{"compound": "Ta2WN3", "space_group": "P-62c", "method": "OFR2", "cell volume V (12 atoms) [Å³]": 134.3}
{"compound": "orthorhombic IrGdGe", "space_group": "#62", "method": "r²SCAN", "cell volume V (12 atoms) [Å³]": 228.5}
{"compound": "Zn4S3Te", "space_group": "P-4m2", "method": "GGA-PBEsol", "cell volume V [Å³]": 169.6, "number of formula units Z": 1}
{"compound": "monoclinic Eu2BO3I", "space_group": "#14", "method": "PBE+U", "cell volume V (Z = 4) [Å³]": 549.6, "volume per atom [Å³]": 19.63}
{"compound": "RuBiSe", "space_group": "P21/c", "method": "PET-OMat-S (machine-learned potential)", "cell volume V [Å³]": 259.5, "number of formula units Z": 4}
{"compound": "tetragonal NiRu2Co", "space_group": "#123", "method": "PET-OMat-S (machine-learned potential)", "cell volume V [Å³]": 49.06, "number of formula units Z": 1}
{"compound": "tetragonal Ti3HfO8", "space_group": "#89", "method": "rVV10", "cell volume V [Å³]": 122.8, "number of formula units Z": 1}
{"compound": "monoclinic C10H4N4S4", "space_group": "#14", "method": "DFT-LDA", "cell volume V (Z = 2) [Å³]": 502.1}
{"compound": "cubic Co20Ta3B6", "space_group": "#225", "method": "GGA-PBE", "cell volume V (116 atoms) [Å³]": 1170}
{"compound": "tetragonal In2MgSiP4", "space_group": "#121", "method": "r²SCAN", "cell volume V (16 atoms) [Å³]": 371.7, "volume per atom [Å³]": 23.23}
{"compound": "rhombohedral VCrO3", "space_group": "#161", "method": "GGA-PBEsol", "cell volume V (hexagonal axes) [Å³]": 280.2, "number of formula units Z": 6}
{"compound": "trigonal InGeS3", "space_group": "#162", "method": "rVV10", "cell volume V [Å³]": 232.5, "number of atoms in the cell": 10}